Simulation summary

With r²SCANh, we obtain for Cu2MgSSe3Si (space group Cm, monoclinic) a total spin moment per formula unit of 0.00 μB.
Calculations on Be4Ni2Zr (space group P4_2/mnm, tetragonal) with DFT (r2SCAN) yield a net moment per formula unit of 0.00 μB.
Calculations on FeLu2O4 (space group I4_1/amd, tetragonal) with r²SCAN+U yield a magnetic moment per formula unit of 0.00 μB.
With optB86b-vdW, we obtain for Ge2S (space group Cmcm, orthorhombic) a total spin moment of 0.00 μB per formula unit.
With r²SCAN+rVV10, we obtain for Cs2Pd2USe4 (space group C2/m) a net magnetic moment of 1.46 μB/formula unit.
With optB86b-vdW, we obtain for Cu2Ta3S6 (space group Cmcm) a net moment of 0.00 μB per formula unit.
Calculations on Bi2Cu4S5 (space group R-3m, rhombohedral) with DFT (r2SCAN) yield a total magnetic moment of 0.00 μB/formula unit.
With DFT (r2SCAN), we obtain for CeBePuN3 (space group P21/m) a total spin moment of 4.98 μB per formula unit.
With DFT (r2SCAN), we obtain for LiBaSb (space group P-6m2) a total spin moment of 0.00 μB/formula unit.
With hybrid DFT (HSE06), we obtain for plutonium monophosphide (space group Fm-3m, cubic) a magnetic moment per formula unit of 4.98 μB.
With DFT (PBE), we obtain for Hf3Ni2O13Ta2 (space group Pmm2, orthorhombic) a net magnetic moment per formula unit of 0.08 μB.
With r²SCAN+rVV10, we obtain for AlCuGeTe4 (space group I-4, tetragonal) a total magnetic moment of 0.00 μB/formula unit.
Calculations on CdCr2O6Ti (space group R3, rhombohedral) with hybrid DFT (HSE06) (remark: other calculations of this phase find no net moment) yield a total spin moment of 6.0 μB/formula unit.
Calculations on Al4CoPtRh2 (space group R-3m, rhombohedral) with DFT (PBEsol) yield a net moment per formula unit of 0.96 μB.
Calculations on BaBr2·2H2O (space group P4/nmm, tetragonal) with DFT (r2SCAN) yield a total magnetic moment per formula unit of 0.00 μB.
With DFT (r2SCAN), we obtain for C6Nb5Ta (space group P6_3/mcm, hexagonal) a net moment of 0.00 μB/formula unit.